Computed values

Formula	Symmetry	System	Method	Remark	Result
monoclinic Ni(SeO₃)₂	P2₁/c	-	r2SCAN+U	-	electron m* at 13° relative to the a–b plane normal 1.5 m₀; electron effective mass me* along the b direction 1.8 m₀; electron effective mass along a direction 13° from [100] 1.9 m₀
In₂O₃	-	S interstitial migration, bixbyite, +2 charge state	RPA+ on r2SCAN's orbitals	this method missed its lab check	3D migration barrier 1.44 eV
tetragonal Hg₂SnSiBi₄	I4̄	-	SCAN	doubtful: it includes the strain energy of another functional's geometry	formation enthalpy 0.18 eV atom⁻¹
rhombohedral RbYbS₂	R3̄m	(101̄1) face, a half-occupied layer of Rb termination above S	r2SCAN+rVV10	-	specific surface energy 0.66 J m-2
monoclinic Ni₃Pt₂B₂	C2/m	-	DFT (r2SCAN)	-	cell volume per atom 10.5 Å3/atom
Pnma AlO2H(100) on C2/m Al2O3(100)	-	-	r2SCAN+rVV10	-	work of interfacial separation 0.583 J m-2; shortest distance across the interface 2.03 Å; interface dipole barrier -1.21 eV
Cs2InBTe5	Cc	-	r2SCAN+rVV10	-	formation enthalpy -0.58 eV atom⁻¹
orthorhombic Cs₂SO₄	Pnma	interstitial H	hybrid DFT (HSE06)	-	(+/−) charge transition level above the VBM 4.19 eV; (+/−) charge transition level below the CBM 2.83 eV
trigonal Sr₂CaO₃	P3̄m1	interstitial H	DD-RSH-CAM	-	(+/−) charge transition level above the VBM 4.74 eV; (+/−) charge transition level below the CBM 1.75 eV
triclinic C₁₀H₁₀CrO₅S	P1̄	-	r2SCAN+rVV10	-	principal EFG component Vzz at the Cr site 1.41 ×10²¹ V/m²; Cr-site field-gradient asymmetry parameter 0.21; Cr NQCC (absolute value) 5.12 MHz; Cr NQR frequency ν_NQR (highest line) 2.58 MHz; principal EFG component Vzz at the S site 15.5 ×10²¹ V/m²; S-site field-gradient asymmetry parameter 0.26
cubic Cu₃TaS₄(110)/cubic BN(110)	-	-	r2SCAN+rVV10 with HSE06 band edges	-	valence band step from BN to Cu₃TaS₄ 1.67 eV; conduction band step from BN to Cu₃TaS₄ -1.27 eV
triclinic C₈H₁₀BrNO	P1̄	-	r2SCAN+rVV10	-	mean on-site interatomic force constant (IFC) for C 797 N/m; mean on-site interatomic force constant (IFC) for H 228 N/m; mean on-site interatomic force constant (IFC) for O 452 N/m; mean on-site interatomic force constant (IFC) for N 914 N/m; mean on-site interatomic force constant (IFC) for Br 35 N/m
triclinic Mg₂InMoO₆	P1	at T = 600 K	r2SCAN+U	-	100 × F_cubic/F_harmonic at classical thermal displacements 23; percent of heat-carrying phonon scattering due to four-phonon processes 8; percentage contribution of tunneling to thermal conductivity 19
nevskite (BiSe)	P-3m1	-	r2SCAN+rVV10	-	orientation-averaged linear CTE (100 K) 13.7 ppm/°C; orientation-averaged linear CTE (200 K) 15.0 ppm/°C; orientation-averaged linear CTE (300 K) 15.3 ppm/°C; orientation-averaged linear CTE (400 K) 15.4 ppm/°C; orientation-averaged linear CTE (500 K) 15.4 ppm/°C; orientation-averaged linear CTE (700 K) 15.5 ppm/°C
LaSi/GaAs(110) contact	-	-	DFT (r2SCAN)	-	energy per unit interface area -0.97 J m-2
tetragonal VNi₉Si₂	P4/mmm	-	DFT (r2SCAN)	-	TCW 36 K
ZrMnCo2Ir2Al2	P-4m2	-	DFT (r2SCAN)	-	formation enthalpy -0.71 eV atom⁻¹
K3Sr2BiO6	C2/m	-	DFT (r2SCAN)	-	avg. Bader vol. (K) 19.6 Å³; avg. Bader vol. (Sr) 17.1 Å³; avg. Bader vol. (Bi) 13.5 Å³; avg. Bader vol. (O) 16.8 Å³
orthorhombic NpI₃	Cmcm	-	r2SCAN+rVV10	-	magnitude of the Np spin magnetic moment with spin-orbit coupling 3.73 μ_B
rhombohedral GeSb₂Te₄	R3m	at T = 300 K	r2SCAN+rVV10	-	median mean free path (MFP) of heat-conducting phonons 15 nm; median group velocity of heat-carrying phonons 1.3 km/s; median lifetime of heat-carrying phonons 11 ps
tetragonal La₂Pd₃CuP₄	P4̄m2	-	DFT (r2SCAN)	-	bulk modulus 126 GPa
orthorhombic BaZn₂As₂	-	Fe substituting for Zn, 4c site at fractional coordinates (0.1, 0.25, 0.05), growth optimized for forming this defect	r2SCAN with HSE06 band edges	further charges may be stable	E_form (EF at midgap) 0.53 eV
tetragonal Sc₄Ag₃Ga	P4/mmm	-	DFT-PBEsol	-	total magnetic moment per atom 0.00 Bohr magnetons per atom
cubic Lu₃Cu₃Sb₄	I4̄3d	-	hybrid DFT (HSE06)	-	calculated electronic band gap 0.74 eV
gamma-Zn₃(PO₄)₂	P2₁/c	at T = 300 K	DFT (r2SCAN)	-	upper cut-off frequency enclosing 50% of the integrated spectral thermal conductivity κ(ω) 55 1/cm; upper cut-off frequency enclosing 90% of the integrated spectral thermal conductivity κ(ω) 217 1/cm
HfTiSe2Te2	P2/m	-2% uniaxial strain along [010]	optB88-vdW	-	cell volume per atom 27.1 Å3/atom
triclinic Y₃AgO₆	P1̄	electrons in the conduction band	HSE06 + SOC	-	maximum power factor per unit relaxation time (PF/τ) at 300 K 7.2 ×10¹⁰ W/(m K² s); maximum power factor per unit relaxation time (PF/τ) at 600 K 16 ×10¹⁰ W/(m K² s); maximum power factor per unit relaxation time (PF/τ) at 900 K 20 ×10¹⁰ W/(m K² s)
orthorhombic Y₂RhSe	Cmcm	-	DFT (r2SCAN)	-	spectral reflectance R(λ) at 450 nm 35 %; spectral reflectance R(λ) at 550 nm 44 %; spectral reflectance R(λ) at 633 nm 49 %; spectral reflectance R(λ) at 650 nm 48 %
cubic CoPt₃Si₈	Pm3̄m	-	vdW-DF2	-	cell volume per atom 16.9 Å3/atom
CuZnGe	F-43m	on the lattice of AuZnGe	hybrid DFT (HSE06)	-	lowest optical phonon frequency at Γ (imaginary shown as negative) 84.46 1/cm
cubic Pt₇Cu	Fm3̄m	-	DFT (r2SCAN)	-	formation enthalpy -0.08 eV atom⁻¹
orthorhombic SiOF₂	Pbcm	-	r2SCAN+rVV10	-	hole effective mass along [001] 0.89 m₀; effective mass of holes in the a direction 26 m₀; hole eff. mass (b direction) 26 m₀